First-principles data

At the PBEsol level, YAgS<sub>2</sub> (R3m) shows a conventional cell volume (hexagonal axes, 12 atoms) of 272.4 Å³.
At the PET-MAD-S 1.6 (machine-learned potential) level, cubic perovskite CaRbBr<sub>3</sub> shows a conventional cell volume (5 atoms) of 183.1 Å³ and a volume per atom of 36.62 Å³.
According to PET-OMAD-S (machine-learned potential), Ti<sub>6</sub>Si<sub>2</sub>As (P-62m) has a conventional cell volume (9 atoms) of 138.9 Å³ and a volume per atom of 15.43 Å³.
At the MS2 level, tetragonal NbKO<sub>3</sub> shows a conventional cell volume of 66.17 Å³ and a number of formula units Z of 1.
At the r²SCAN level, Ca2CeNbN4 (P2/m) shows a conventional cell volume of 110.0 Å³, a number of atoms in the cell of 8 and a volume per atom of 13.75 Å³.
According to HSE06, InSr (Cmcm) has a conventional cell volume (Z = 4) of 284.5 Å³ and a volume per atom of 35.57 Å³.
According to PBEsol, hexagonal NbB<sub>2</sub> has a conventional cell volume of 27.30 Å³, a number of atoms in the cell of 3 and a volume per atom of 9.099 Å³.
At the r²SCAN level, C36 Ni<sub>2</sub>Mg shows a conventional cell volume of 306.7 Å³ and a number of atoms in the cell of 24.
At the PBEsol level, Bi<sub>3</sub>SbSeTe<sub>5</sub> (Imm2) shows a conventional cell volume (20 atoms) of 622.3 Å³ and a volume per atom of 31.12 Å³.
At the PET-OMat-S (machine-learned potential) level, MgCd3S4 (I-42m) shows a conventional cell volume of 405.5 Å³ and a number of formula units Z of 2.
At the PBEsol level, Heusler GaMnCo<sub>2</sub> shows a conventional cell volume (16 atoms) of 179.1 Å³ and a volume per atom of 11.19 Å³.
At the r²SCAN level, NiRuP (P-62m) shows a conventional cell volume of 104.7 Å³ and a number of atoms in the cell of 9.
According to PBE0, A-type Ce<sub>2</sub>O<sub>3</sub> has a conventional cell volume of 78.90 Å³, a number of formula units Z of 1 and a volume per atom of 15.78 Å³.
At the PBEsol level, SrCaW2O6 (P4/mmm) shows a conventional cell volume of 123.3 Å³ and a number of formula units Z of 1.
According to r²SCAN, BaGaO<sub>4</sub>B (C2/c) has a conventional cell volume of 879.2 Å³ and a number of atoms in the cell of 56.
According to PBEsol, Al<sub>2</sub>Cu<sub>3</sub> (I4/mmm) has a conventional cell volume of 125.1 Å³, a number of atoms in the cell of 10 and a volume per atom of 12.51 Å³.
According to PBE, Mo<sub>2</sub>MgO<sub>7</sub> (P4<sub>2</sub>/m) has a conventional cell volume of 727.0 Å³, a number of formula units Z of 2 and a volume per atom of 36.35 Å³.
According to r²SCAN, SnGe<sub>2</sub>Sb (Imma) has a conventional cell volume of 937.9 Å³ and a number of formula units Z of 8.
At the r²SCAN level, TaVMoO8 (Cm) shows a conventional cell volume (Z = 2) of 293.6 Å³.
At the r²SCAN level, AlGa<sub>5</sub>Sb<sub>4</sub>As<sub>2</sub> (P1) shows a conventional cell volume of 321.6 Å³, a number of atoms in the cell of 12 and a volume per atom of 26.80 Å³.
At the r²SCAN+rVV10 level, InNi<sub>6</sub>Ta (P-6m2) shows a conventional cell volume of 96.75 Å³ and a number of formula units Z of 1.
At the r²SCAN level, AlInO<sub>3</sub> (R-3) shows a conventional cell volume (hexagonal axes, 30 atoms) of 315.8 Å³.
According to MACE-MPA-0 (machine-learned potential), Ga<sub>2</sub>CuCaGe (I4mm) has a conventional cell volume (10 atoms) of 189.7 Å³.
According to r²SCAN, B<sub>2</sub>O<sub>3</sub> (Cc) has a conventional cell volume of 291.6 Å³, a number of formula units Z of 8 and a volume per atom of 7.290 Å³.